r2SCAN+U shifted to the HSE06 gap predicts that NaCrF6 [Pnma] has an E_onset (direct absorption, α = 1/μm) of 2.98 eV, a computed blueshift of the absorption onset from the bandgap of 0.08 eV, an E_onset (direct absorption, α = 10/μm) of 4.47 eV, a direct-transition absorption coefficient α(589 nm) of 0.00 per μm and a photovoltaic efficiency limit of a 0.5 μm film from direct optical transitions of 2.5 %.